Computed values

antifluorite Mg2Ge was studied in DFT (PBEsol) (remark: without LO-TO splitting), where its highest zone-center phonon frequency equals 254 cm⁻¹.
cubic Cs2ThBr6 in Fm-3m was studied in r2SCAN+rVV10, where its calculated band gap equals 4.47 eV.